DFT results

monoclinic U2VS6 (space group #14) | r²SCAN | energy above hull 48 meV/atom | cohesive energy 5.24 eV/atom | states at Fermi level 0.48 per eV per atom | unenhanced Sommerfeld coefficient 10.08 mJ/(mol K²) | density 6.48 g/cm³ | formation energy with spin-orbit coupling -1.540 eV/atom
tetragonal ordered HgSn0.5Si0.5As2 (space group #82) | r2SCAN+rVV10 | vibrational entropy (50 K) 33.6 J/(mol K) | vibrational entropy (100 K) 69.6 J/(mol K) | vibrational entropy (200 K) 123.6 J/(mol K) | vibrational entropy (298 K) 159.6 J/(mol K) | vibrational entropy (600 K) 226.8 J/(mol K) | vibrational entropy (1000 K) 277.2 J/(mol K)
cubic LuCo (space group #221) | PBEsol+DMFT | electronic heat capacity coefficient γ 5.384 mJ/(mol K²)
hexagonal DyNiZn (space group #189) | r²SCAN | energy above hull 1 meV/atom | states at Fermi level 0.70 per eV per atom | unenhanced Sommerfeld coefficient 4.98 mJ/(mol K²) | density 9.14 g/cm³
ScPt2Al2 (space group P21/m) | r²SCAN | energy above hull 82 meV/atom | cohesive energy 5.63 eV/atom | states at Fermi level 0.28 per eV per atom | unenhanced Sommerfeld coefficient 3.35 mJ/(mol K²) | density 9.41 g/cm³ | formation energy with spin-orbit coupling -1.100 eV/atom
rhombohedral La2CoSi (space group #160) | PBEsol+DMFT | electronic heat capacity coefficient γ 12.244 mJ/(mol K²)
Sr6TiO8 (space group Fm-3m) | r²SCAN | isochoric heat capacity (50 K) 60 J/(mol K) | isochoric heat capacity (100 K) 158 J/(mol K) | isochoric heat capacity (200 K) 274 J/(mol K) | isochoric heat capacity (298 K) 321 J/(mol K) | isochoric heat capacity (600 K) 360 J/(mol K) | isochoric heat capacity (1000 K) 369 J/(mol K)
triclinic ZrF4 (space group #2) | r²SCAN | isochoric heat capacity (50 K) 15.0 J/(mol K) | isochoric heat capacity (100 K) 44.5 J/(mol K) | isochoric heat capacity (200 K) 84.5 J/(mol K) | isochoric heat capacity (298 K) 102.0 J/(mol K) | isochoric heat capacity (600 K) 118.0 J/(mol K) | isochoric heat capacity (1000 K) 122.5 J/(mol K) [measured: ZrF4 (α): heat capacity = 24.719 cal/(mol K) (298 K)]
half-Heusler ScPtSb (space group #216) | PBEsol | mean linear thermal expansion coefficient at 300 K 8.595 10⁻⁶/K | mean Grüneisen parameter at 300 K 1.738 | heat capacity at constant pressure at 300 K 71.67 J/(mol K) | entropy at 298.15 K 103.20 J/(mol K)
rhombohedral ordered WSe1.25S0.75 (space group #160) | r2SCAN+rVV10, harmonic | ratio of the lowest phonon gap's upper edge to its lower (1 if there is no gap) by r2SCAN 1.22 | zero-point energy by r2SCAN 41.7 meV per atom | vibrational entropy at 298 K by r2SCAN 82.2 J/(mol K)
tetragonal MnNi2Cu (space group #123) | r²SCAN | energy above hull 68 meV/atom | cohesive energy 4.21 eV/atom | states at Fermi level 0.46 per eV per atom | unenhanced Sommerfeld coefficient 4.32 mJ/(mol K²) | density 8.48 g/cm³
hexagonal Sc2TiB6 (space group #191) | PBEsol | lowest optical phonon at the zone centre (negative if imaginary) 301.5 cm⁻¹ | mean linear thermal expansion coefficient at 300 K 5.372 10⁻⁶/K | mean Grüneisen parameter at 300 K 1.262 | heat capacity at constant pressure at 300 K 141.57 J/(mol K) | entropy at 298.15 K 92.97 J/(mol K)
trigonal NiPtBi2 (space group #164) | PBEsol+DMFT | electronic heat capacity coefficient γ 6.260 mJ/(mol K²)
rhombohedral Ag6PtF12 (space group #148) | r²SCAN | energy above hull 0.0 meV/atom | cohesive energy 3.12 eV/atom | states at Fermi level 0.39 per eV per atom | unenhanced Sommerfeld coefficient 17.7 mJ/(mol K²) | density 6.28 g/cm³ | formation energy with spin-orbit coupling -1.365 eV/atom
MgIr6Ga5 (space group Cmmm) | r²SCAN | energy above hull 0.0 meV/atom | cohesive energy 5.40 eV/atom | states at Fermi level 0.12 per eV per atom | unenhanced Sommerfeld coefficient 3.5 mJ/(mol K²) | density 15.23 g/cm³ | formation energy with spin-orbit coupling -0.482 eV/atom
TiAl8 (space group I4/mmm), (001) surface, 3.9 Å film | PBEsol+DMFT | electronic heat capacity coefficient γ 17.262 mJ/(mol K²)
monoclinic Cu5GaO3S (space group #14) | PET-MAD, harmonic, at constant volume, on a structure that the potential relaxed and DFT didn't | harmonic heat capacity at 298 K by a learned potential 209 J/(mol K)
half-Heusler ScNiSb (space group #216) | PET-OMAD-S (machine-learned potential) | mean linear thermal expansion coefficient at 300 K 10.77 10⁻⁶/K | mean Grüneisen parameter at 300 K 1.639 | heat capacity at constant pressure at 300 K 71.07 J/(mol K) | entropy at 298.15 K 92.34 J/(mol K)
anti-bixbyite Mg3N2 | r²SCAN | isochoric heat capacity (50 K) 4.0 J/(mol K) | isochoric heat capacity (100 K) 24.0 J/(mol K) | isochoric heat capacity (200 K) 68.0 J/(mol K) | isochoric heat capacity (298 K) 92.0 J/(mol K) | isochoric heat capacity (600 K) 115.0 J/(mol K) | isochoric heat capacity (1000 K) 121.0 J/(mol K) [measured: heat capacity = 25 cal/(mol K) (298.15 K)]
orthorhombic Hf6FeCo5 (space group #71) | r²SCAN | energy above hull 3 meV/atom | cohesive energy 5.91 eV/atom | states at Fermi level 0.39 per eV per atom | unenhanced Sommerfeld coefficient 11.0 mJ/(mol K²) | density 12.4 g/cm³ | formation energy with spin-orbit coupling -0.382 eV/atom
CsCl-type NiBe | r²SCAN | energy above hull 0.0 meV/atom | cohesive energy 4.69 eV/atom | states at Fermi level 0.53 per eV per atom | unenhanced Sommerfeld coefficient 2.52 mJ/(mol K²) | density 6.48 g/cm³ [measured: density = 6.252 g/cm³ (X-ray density)]
B20 PdGa | r²SCAN | energy above hull 0.0 meV/atom | cohesive energy 4.13 eV/atom | states at Fermi level 0.26 per eV per atom | unenhanced Sommerfeld coefficient 1.24 mJ/(mol K²) | density 9.92 g/cm³
tetragonal Hf4FeZn (space group #123) | PBEsol+DMFT | electronic heat capacity coefficient γ 9.588 mJ/(mol K²)
rhombohedral Ti3MnCo4 (space group #166) | r²SCAN | energy above hull 0.0 meV/atom | cohesive energy 4.93 eV/atom | states at Fermi level 0.40 per eV per atom | unenhanced Sommerfeld coefficient 7.52 mJ/(mol K²) | density 6.97 g/cm³
Nb2CuZn2Al (space group C2/m) | r2SCAN, harmonic | ratio of the lowest phonon gap's upper edge to its lower (1 if there is no gap) by r2SCAN 1.18 | zero-point energy by r2SCAN 36.9 meV per atom | vibrational entropy at 298 K by r2SCAN 172.8 J/(mol K)
tetragonal CoPdAu (space group #129) | r²SCAN | energy above hull 53 meV/atom | cohesive energy 4.10 eV/atom | states at Fermi level 0.70 per eV per atom | unenhanced Sommerfeld coefficient 4.95 mJ/(mol K²) | density 13.69 g/cm³ | formation energy with spin-orbit coupling -0.023 eV/atom
(100)-oriented orthorhombic Co3Al2B2 surface (space group #65), film 4.4 angstroms in thickness | PBEsol+DMFT | electronic heat capacity coefficient γ 39.298 mJ/(mol K²)
hexagonal Zr4GaC2Sb (space group #187) | r²SCAN | energy above hull 50 meV/atom | cohesive energy 6.28 eV/atom | states at Fermi level 0.39 per eV per atom | unenhanced Sommerfeld coefficient 7.28 mJ/(mol K²) | density 6.89 g/cm³ | formation energy with spin-orbit coupling -0.859 eV/atom
trigonal Ti4Zn2CN (space group #164) | r²SCAN | energy above hull 64 meV/atom | cohesive energy 5.14 eV/atom | states at Fermi level 0.51 per eV per atom | unenhanced Sommerfeld coefficient 9.68 mJ/(mol K²) | density 5.41 g/cm³
rhombohedral Hf3Ru4Sb (space group #166) | r²SCAN | energy above hull 37 meV/atom | cohesive energy 6.54 eV/atom | states at Fermi level 0.48 per eV per atom | unenhanced Sommerfeld coefficient 8.96 mJ/(mol K²) | density 13.14 g/cm³ | formation energy with spin-orbit coupling -0.693 eV/atom
monoclinic Sc2W4Ge3C3 (space group #15) | r²SCAN | energy above hull 109 meV/atom | cohesive energy 6.48 eV/atom | states at Fermi level 0.43 per eV per atom | unenhanced Sommerfeld coefficient 12.0 mJ/(mol K²) | density 10.69 g/cm³ | formation energy with spin-orbit coupling -0.262 eV/atom
BeGeAs2 (space group I-42d) | r2SCAN, harmonic | ratio of the lowest phonon gap's upper edge to its lower (1 if there is no gap) by r2SCAN 1.12 | zero-point energy by r2SCAN 49.1 meV per atom | vibrational entropy at 298 K by r2SCAN 103.2 J/(mol K)